Simulation summary

In7AlAs8 (space group F-43m) by r2SCAN+rVV10 -> average second-order on-site IFC of In atoms 135 N/m, average second-order on-site IFC of Al atoms 133 N/m, average second-order on-site IFC of As atoms 155 N/m
orthorhombic Rb2LiTlTe2 (space group Ibam) by r2SCAN+rVV10 shifted to the HSE06 gap -> refractive index n along [100] at λ = 589 nm 3.01, b-axis refractive index at 589 nm 2.67, index of refraction along c at a wavelength of 589 nm 2.94
zinc-blende BSb by r²SCAN -> formation enthalpy 0.30 eV per atom
largely disordered NbPt gate electrode on amorphous ZrO2, with 4.5 O/nm² at the interface by r²SCAN (remark: a learned potential made the glass) -> work function Φ of the detached electrode 4.955 eV
monoclinic Na2TlRhO4 (space group P2/m) by r2SCAN shifted to the HSE06 gap -> RI (589 nm, ⊥ bc plane) 2.16, b-axis refractive index at 589 nm 2.57, index of refraction along c at a wavelength of 589 nm 2.74
4H SiC (10-10) on I4_1/a SrAu2O4 (100) by r2SCAN+rVV10 with HSE06 band edges -> valence band offset of SiC with respect to SrAu2O4 0.868 eV, conduction band offset of SiC with respect to SrAu2O4 0.881 eV
Y6Ge3S14 (space group P3) by HSE -> calculated VBM–CBM gap 1.99 eV
K2CuFeCl6 (space group Fm-3m) by r2SCAN+U -> mean-field ordering temperature 124 K, Curie-Weiss temperature θCW -373 K, magnon bandwidth 26 meV, maximum magnon velocity 19 km s⁻¹
Sc2GaHfSe6 (space group C2/m), element: Se by r2SCAN+rVV10 -> formation energy of a surface Se vacancy 4.14 eV
Zr4ON (space group I41md), (100) surface, ending in Zr over Zr2ON by r²SCAN -> work function Φ 3.36 eV
trigonal Mg2Ga2S5 (space group P-3m1), positive charge carriers (holes) by r2SCAN+SOC -> S (600 K, doping 1e+18 cm⁻³) 707 uV/K, S (600 K, doping 1e+19 cm⁻³) 509 uV/K, S (600 K, doping 1e+20 cm⁻³) 311 uV/K, S (600 K, doping 1e+21 cm⁻³) 114 uV/K
Y3RuZn2 (space group P4/mmm) by r²SCAN -> principal EFG component Vzz at the Ru site 3.00 ×10²¹ V/m², ηQ(Ru) 0.00, unsigned quadrupole coupling constant (QCC) of Ru 33.4 MHz, highest-frequency Ru NQR line 10.0 MHz, principal EFG component Vzz at the Zn site 0.00 ×10²¹ V/m²
SrZn3Ti4O12 (space group Im-3) by r²SCAN -> ηQ(Ti) 0.00, unsigned quadrupole coupling constant (QCC) of Ti 0.073 MHz, highest-frequency Ti NQR line 0.016 MHz, principal EFG component Vzz at the O site -2.48 ×10²¹ V/m², ηQ(O) 0.54, unsigned quadrupole coupling constant (QCC) of O 1.54 MHz
RuRhSn4 (space group I4/mcm) by r²SCAN -> absorptive part ε2 of the interband dielectric function averaged from 800 to 2500 nm 29
WS2 (space group P-6m2), Cl on S's site, site 2h at 1/3 2/3 0.08 by r2SCAN+rVV10 with HSE06 band edges -> (+/0) thermodynamic transition level above the valence band edge 1.16 eV, (+/0) thermodynamic transition level below the conduction band edge 0.52 eV, (0/−) thermodynamic transition level above the valence band edge 1.58 eV, (0/−) thermodynamic transition level below the conduction band edge 0.11 eV
tetragonal VPO5 (space group P4/nmm), input structure in space group P4/n by HSE (remark: doubtful: it relaxed to a cell whose proportions differ from the given one's by over 8%) -> elastic-constant Debye temperature TD 431.8 K